DFT results

Task: estimate the DFT (PBE) result for W2Ag in P-3m1, #164.
Answer: volume of the conventional unit cell 49.47 Å³ and number of atoms in the cell 3

Q: What does r2SCAN meta-GGA give for AgBiO(SeO4) in C2/c, #15?
A: The volume of the conventional unit cell (32 atoms) is 532.5 Å³.

Task: estimate the DFT (PBEsol) result for In4LiF5 in R-3m.
Answer: volume of the conventional unit cell (hexagonal axes, 30 atoms) 451.8 Å³ and volume per atom 15.06 Å³

Q: What does r²SCAN+D4 give for Ba2Ga2Al2Se5S3 in P1?
A: The volume of the conventional unit cell is 385.8 Å³, the number of atoms in the cell is 14 and the volume per atom is 27.55 Å³.

Q: What does PET-MAD-S 1.6 (machine-learned potential) give for Y3SiF5 in P-62m?
A: The volume of the conventional unit cell (9 atoms) is 157.4 Å³.

Task: estimate the HSE06 hybrid DFT result for Hf3ZrCN3 in Pm-3m, #221.
Answer: volume of the conventional unit cell 94.88 Å³ and number of atoms in the cell 8

Task: estimate the TPSS result for Hf2InC MAX phase.
Answer: volume of the conventional unit cell 140.2 Å³ and number of atoms in the cell 8

Task: estimate the r2SCAN meta-GGA result for HfZrPd2 in Amm2.
Answer: volume of the conventional unit cell 149.9 Å³ and number of formula units Z 2

Task: estimate the PET-OMat-S (machine-learned potential) result for Mg2GeSiN4 in P21, #4.
Answer: volume of the conventional unit cell (16 atoms) 183.1 Å³

Q: What does SevenNet-0 (machine-learned potential) give for Li2FCl in P3m1, #156?
A: The volume of the conventional unit cell is 62.89 Å³ and the number of formula units Z is 1.

Q: What does DFT (PBE) give for NaLiTiCoO4 in Cm, #8?
A: The volume of the conventional unit cell is 162.5 Å³ and the number of atoms in the cell is 16.

Task: estimate the EAM (force field) result for FeCoPt6 in Fm-3m, #225.
Answer: volume of the conventional unit cell (Z = 4) 445.6 Å³

Q: What does r2SCAN meta-GGA give for DyRh2B2 in I4/mmm?
A: The volume of the conventional unit cell (10 atoms) is 135.5 Å³ and the volume per atom is 13.55 Å³.

Q: What does HSE06 hybrid DFT give for AlGa3N3As in Cm, #8?
A: The volume of the conventional unit cell is 218.1 Å³ and the number of atoms in the cell is 16.

Q: What does r²SCAN+SOC give for LuTi2Al3Ga in Fmm2, #42?
A: The volume of the conventional unit cell is 493.1 Å³ and the number of atoms in the cell is 28.

Task: estimate the r2SCAN meta-GGA result for SmTaO4 in P2/c.
Answer: volume of the conventional unit cell (Z = 2) 154.4 Å³ and volume per atom 12.87 Å³

Task: estimate the r2SCAN meta-GGA result for YRhNiB2C in I-4m2, #119.
Answer: volume of the conventional unit cell 137.4 Å³, number of atoms in the cell 12 and volume per atom 11.45 Å³

Task: estimate the r²SCAN+U result for Na9Fe4Mo5O24(PO4) in R3m.
Answer: volume of the conventional unit cell (hexagonal axes, Z = 3) 1837 Å³

Q: What does HSE06 hybrid DFT give for AgAuGeO2 in C2/c, #15?
A: The volume of the conventional unit cell (Z = 4) is 329.2 Å³.

Task: estimate the r2SCAN meta-GGA result for Sr2Ir3AuGa4 in P-4m2, #115.
Answer: volume of the conventional unit cell 194.2 Å³, number of atoms in the cell 10 and volume per atom 19.42 Å³

Q: What does rev-vdW-DF2 give for HgBr in I4/mmm?
A: The volume of the conventional unit cell (8 atoms) is 244.6 Å³.

Q: What does PET-OMat-S (machine-learned potential) give for ScZr4Tl5 in P4/mmm, #123?
A: The volume of the conventional unit cell is 229.9 Å³ and the number of atoms in the cell is 10.

Task: estimate the r²SCAN+D3(BJ) result for Na2H11PO8 in Pmn21.
Answer: volume of the conventional unit cell 406.2 Å³ and number of formula units Z 2

Task: estimate the r²SCAN+rVV10 result for Rb2NaAlCl6 in Fm-3m, #225.
Answer: volume of the conventional unit cell 1005 Å³, number of formula units Z 4 and volume per atom 25.12 Å³